Calculated properties

We ran DFT-r2SCAN on Ti₄Ni₂Ga₅ (P2/m, no. 10) and found that its ρλ product along the least favorable axis is 48.7 ×10⁻¹⁶ Ω m².
We ran DFT-r2SCAN on GdMn₂Ge₂ (I4/mmm, no. 139) and found that its ρλ product along the least favorable axis is 36.7 ×10⁻¹⁶ Ω m².